DFT results

We ran r²SCAN+rVV10 on a-Ti₀.₆₄Hf₀.₁₄Nb₀.₁₃Si₀.₀₉Ox (remark: a learned potential made the glass) and found that its mass per unit volume is 4.71 g cm⁻³.

When a (100)-oriented Ba₃MoO₆ surface (space group C2/m) (top layer O, then Ba, from the bulk band edges) is calculated with r2SCAN meta-GGA, the surface electron affinity χ is 1.55 eV.

When Sr₂AuBiO₆ (space group C2/m) is calculated with HSE06 hybrid DFT, the average volume per atom is 15.1 A^3/atom.

We ran DFT (PBEsol) on Zn4SSe2Te (space group I-4) and found that its formation energy is -0.62 eV per atom.

When LaVS₄ (space group P1̄) is calculated with r²SCAN+rVV10, the largest atomic magnetic moment is 1.60 μB, the magnetic polarization J is 0.00 T and the unsigned degree of spin polarisation at E_F is 13 %.

When NbAs (space group I4₁md) (applied [100]–[001] shear of +1.8%) is calculated with N12, the lowest zone-centre optic mode frequency (negative when imaginary) is 155.3 cm⁻¹.

When Ag substituting for Cu in Mg5CuO6 (space group C2/m) (1 in 4) is calculated with PBEsol+SOC (remark: doubtful: the run may have ended in a false, metastable or unconverged electronic or spin state), the largest single-site spin moment (m_max) is 0.562 μB and the maximum absolute m_orb over all atomic sites is 0.039 μB.

When Ti₂NbMo₃ (space group Imma) is calculated with r2SCAN meta-GGA, the formation energy is -0.05 eV per atom.